KNdS2 [R-3m, rhombohedral], H_i by DD-RSH-CAM (remark: 4f levels left out) => ε(+/-) − E_v 2.63 eV, E_c − ε(+/-) 1.23 eV
m-HfO2, F_O–Nb_Hf center by PBE0 => ε(2+/+) − E_v 3.77 eV, ε(+/0) − E_v 4.48 eV
ordered BeSn0.5Si0.5As2 [I-4, tetragonal], Sb_Sn by r2SCAN with HSE06 band edges => ε(+/0) − E_v 1.05 eV, E_c − ε(+/0) 0.26 eV
ceria (CeO2), W_i by HSE06 hybrid DFT => ε(3+/2+) − E_v 2.18 eV, E_c − ε(3+/2+) 1.33 eV
Ag10Si4O13 [P-1], Sr on Ag's site, site 2i at 0.21 0.17 0.56 by HSE06 hybrid DFT => ε(+/0) − E_v 1.58 eV, E_c − ε(+/0) 0.05 eV
Ag10Si3S11 [P-1, triclinic], V_Si by HSE06 hybrid DFT => ε(2+/0) − E_v 0.51 eV, E_c − ε(2+/0) 1.50 eV, ε(3-/4-) − E_v 1.46 eV, E_c − ε(3-/4-) 0.55 eV
La2Pd2O5 [P42/m, tetragonal], V_O, 2e site (0, 0, 0.25) by DD-RSH-CAM (remark: further charges may be stable) => ε(2+/+) − E_v 2.46 eV, E_c − ε(2+/+) 1.31 eV
LiTlS [P4/nmm, tetragonal], V_Li by r2SCAN+rVV10 with HSE06 band edges => ε(0/-) − E_v 0.01 eV, E_c − ε(0/-) 1.50 eV
1T-ZrS2, H_i by HSE06 hybrid DFT (remark: further charges may be stable) => ε(+/-) − E_v 1.64 eV, E_c − ε(+/-) 0.07 eV
h-BN [P63/mmc, hexagonal], Be_B–Mg_B center by PBE0 (remark: Be_B–Mg_B(0) has rearranged away from the named sites; Be_B–Mg_B(-1) has rearranged away from the named sites) => ε(0/-) − E_v 2.02 eV
ordered MgSn0.5Ge0.5P2 [I-4, tetragonal], V_P by DD-RSH-CAM => ε(3+/2+) − E_v 0.15 eV, E_c − ε(3+/2+) 2.26 eV, ε(2+/+) − E_v 0.16 eV, E_c − ε(2+/+) 2.25 eV, ε(+/0) − E_v 1.06 eV, E_c − ε(+/0) 1.35 eV
2H-MoS2, Li_i by HSE06 hybrid DFT => ε(+/0) − E_v 1.36 eV, E_c − ε(+/0) 0.09 eV
LaAs2 [Cc, monoclinic], S_As, site 4a: 0.2 0.38 0.1 by HSE06 hybrid DFT (remark: further charges may be stable) => ε(+/0) − E_v 1.04 eV, E_c − ε(+/0) 0.01 eV
defect chalcopyrite ZnGa2S4 [I-4], S vacancy by DD-RSH-CAM (remark: further charges may be stable) => ε(2+/0) − E_v 1.67 eV, E_c − ε(2+/0) 2.49 eV, ε(0/2-) − E_v 3.38 eV, E_c − ε(0/2-) 0.77 eV
ordered Sc0.5Al0.5N [Pmc21, orthorhombic], N_Al by r2SCAN with HSE06 band edges => ε(2+/0) − E_v 1.41 eV, E_c − ε(2+/0) 2.81 eV, ε(3-/4-) − E_v 3.09 eV
Mg3TeO6 [R-3, rhombohedral], C_O, 18f site at (0.03, 0.2, 0.4) by HSE06 hybrid DFT (remark: further charges may be stable) => ε(4+/2+) − E_v 1.61 eV, E_c − ε(4+/2+) 3.49 eV, ε(2+/+) − E_v 2.60 eV, E_c − ε(2+/+) 2.50 eV, ε(+/0) − E_v 3.83 eV, E_c − ε(+/0) 1.27 eV